Computed values

Ca$_{3}$EuPt$_{2}$Si$_{6}$ (P6/mmm, No. 191) by r²SCAN -> Si–Si nearest-neighbor distance 2.36 angstrom, nearest-neighbour Pt–Si distance 2.37 angstrom, nearest-neighbour Eu–Si distance 3.18 angstrom, nearest-neighbour Ca–Pt distance 3.19 angstrom
ordered PtGe$_{0.25}$Si$_{0.75}$ (Pm, No. 6) by r²SCAN -> nearest-neighbour Pt–Si distance 2.40 angstrom, nearest-neighbour Pt–Ge distance 2.50 angstrom
Ta$_{2}$MnCo$_{9}$ (P4/mmm, No. 123) by r²SCAN -> Co–Co nearest-neighbor distance 2.54 angstrom, nearest-neighbour Mn–Co distance 2.54 angstrom, nearest-neighbour Ta–Co distance 2.54 angstrom
MgVF4 (Cmmm) by r2SCAN+U -> nearest-neighbour Mg–F distance 1.97 angstrom, nearest-neighbour V–F distance 2.08 angstrom